Calculated properties

hybrid DFT (HSE06) predicts that Bi12PdTa3O27F [P1, No. 1] has a cell volume of 662.2 Å³ and a number of atoms in the cell of 44.

r2SCAN+D3(BJ) predicts that TiSSe [Cmc21, No. 36] has a unit cell volume of 248.8 Å³, a number of formula units Z of 4 and a volume per atom of 20.74 Å³.